PBEsol predicts that Hf4PtPd (space group No. 123) (uniaxial strain ε = -1.2% along [001]) has a lowest zone-center optical phonon frequency (negative if imaginary) of 62.27 cm⁻¹.
r²SCAN gives Sn7C (space group No. 25) ([001] axis strained by +1.5%, remaining dimensions unchanged) a lowest zone-center optical phonon frequency (negative if imaginary) of 38.53 cm⁻¹.
PBEsol gives TaW3Rh2 (space group No. 65) a lowest zone-center optical phonon frequency (negative if imaginary) of 41.87 cm⁻¹, a λ_e-ph of 0.471 and a conduction-electron mean free path at room temperature of 6.860 nm.
PET-OMat-S (machine-learned potential) predicts that ordered Mg0.2Hg0.4Zn0.4Se (space group No. 20) has a lowest zone-center optical phonon frequency (negative if imaginary) of 20.12 cm⁻¹.
PET-OMAD-S (machine-learned potential) predicts that Ta2Co (space group No. 140) (-2% biaxial strain parallel to (001)) has a lowest zone-center optical phonon frequency (negative if imaginary) of 100.1 cm⁻¹.
PET-MAD-S 1.6 (machine-learned potential) predicts that LaTiP2 (space group No. 166) has a lowest zone-center optical phonon frequency (negative if imaginary) of 132.6 cm⁻¹.
LDA gives In2BNAs2 (space group No. 156) a lowest zone-center optical phonon frequency (negative if imaginary) of 34.99 cm⁻¹.
PET-OMat-S+D3(BJ) (machine-learned potential) predicts that SrCa2O3 (space group P-3m1) has a lowest zone-center optical phonon frequency (negative if imaginary) of 118.8 cm⁻¹, a κ_l,avg (300 K) of 8.764 W m⁻¹ K⁻¹, a κ_L perpendicular to c at room temperature of 9.116 W m⁻¹ K⁻¹, a lattice thermal conductivity in the c direction at room temperature of 8.060 W m⁻¹ K⁻¹ and a lattice thermal conductivity (κ_xx + κ_yy + κ_zz)/3 at room temperature with one isotope per element of 8.844 W m⁻¹ K⁻¹.
PBEsol gives Zr3CN (space group No. 148) a lowest zone-center optical phonon frequency (negative if imaginary) of 137.1 cm⁻¹, a phonon-limited basal-plane resistivity at room temperature of 87.35 μΩ-cm, a phonon contribution to the c-axis resistivity at room temperature of 72.43 μΩ-cm, a λ_e-ph of 0.677 and a conduction-electron mean free path at room temperature of 2.039 nm.
PBEsol gives LaLuCu2O2Se2 (space group No. 99) (uniaxial strain ε = -2.4% along [100]) a lowest zone-center optical phonon frequency (negative if imaginary) of 54.99 cm⁻¹.
HSE06 gives Ag3CuCl4 (space group I-42m) a lowest zone-center optical phonon frequency (negative if imaginary) of 28.34 cm⁻¹.
r²SCAN predicts that ScZnRhO4 (space group No. 74) (+1.5% biaxial strain parallel to (100)) has a lowest zone-center optical phonon frequency (negative if imaginary) of 121.6 cm⁻¹.
PBEsol gives Ca6S5Te (space group No. 12) a lowest zone-center optical phonon frequency (negative if imaginary) of 99.80 cm⁻¹, an average ε_∞ of 5.545 and a zero-frequency electronic refractive index (directional average) of 2.355.
optB88-vdW gives AlPSiS (space group No. 156) a lowest zone-center optical phonon frequency (negative if imaginary) of 96.89 cm⁻¹.
PET-OMAD-S+D3(BJ) (machine-learned potential) gives cadmium gallium selenide (CdGa2Se4) (space group No. 111) (cell parameters taken from ZnGa2Se4) a lowest zone-center optical phonon frequency (negative if imaginary) of 48.29 cm⁻¹.
PET-OMAD-S (machine-learned potential) gives chalcopyrite copper aluminum disulfide a lowest zone-center optical phonon frequency (negative if imaginary) of 78.04 cm⁻¹.
PBEsol predicts that LiLaNCl (space group No. 160) has a lowest zone-center optical phonon frequency (negative if imaginary) of 76.45 cm⁻¹, an average ε_∞ of 5.436, a κ_l,avg (300 K) of 3.339 W m⁻¹ K⁻¹, a κ_L perpendicular to c at room temperature of 4.166 W m⁻¹ K⁻¹, a lattice thermal conductivity in the c direction at room temperature of 1.686 W m⁻¹ K⁻¹ and a lattice thermal conductivity (κ_xx + κ_yy + κ_zz)/3 at room temperature with one isotope per element of 3.359 W m⁻¹ K⁻¹.
r²SCAN gives Hf2CSn MAX phase (shear strain of +2.25% between the [1-100] and [0001] directions) a lowest zone-center optical phonon frequency (negative if imaginary) of 52.02 cm⁻¹.
r²SCAN gives NbCrCo (space group No. 74) a lowest zone-center optical phonon frequency (negative if imaginary) of 114.8 cm⁻¹.
HSE06 predicts that ordered Hf0.5Zr0.5In0.5Al0.5 (space group No. 99) has a lowest zone-center optical phonon frequency (negative if imaginary) of 92.03 cm⁻¹.
PBEsol predicts that AuPd2In (space group No. 139) has a lowest zone-center optical phonon frequency (negative if imaginary) of 118.8 cm⁻¹, a phonon-limited basal-plane resistivity at room temperature of 5.435 μΩ-cm, a phonon contribution to the c-axis resistivity at room temperature of 2.681 μΩ-cm, a λ_e-ph of 0.146 and a conduction-electron mean free path at room temperature of 30.02 nm.
r2SCAN+D3(BJ) predicts that fluorite-type strontium chloride (uniaxial strain ε = -2.4% along [110]) has a lowest zone-center optical phonon frequency (negative if imaginary) of 138.5 cm⁻¹.
PBEsol predicts that InAl2As3 (space group Imm2) has a lowest zone-center optical phonon frequency (negative if imaginary) of 64.90 cm⁻¹, a κ_l,avg (300 K) of 19.61 W m⁻¹ K⁻¹ and a lattice thermal conductivity (κ_xx + κ_yy + κ_zz)/3 at room temperature with one isotope per element of 19.64 W m⁻¹ K⁻¹.
PET-OMat-S (machine-learned potential) gives WPt2Ni (space group I4/mmm) a lowest zone-center optical phonon frequency (negative if imaginary) of 107.6 cm⁻¹.